| compound | method | energy above the hull (EAH) [meV per atom] | E<sub>coh</sub> [eV atom⁻¹] | N(E<sub>F</sub>) [per eV per atom] | unrenormalized Sommerfeld coefficient γ<sub>0</sub> [mJ/(mol K²)] | density [g/cm³] |
|---|---|---|---|---|---|---|
| fcc HRu | DFT-r2SCAN | 145 | 4.17 | 0.54 | 2.56 | 10.84 |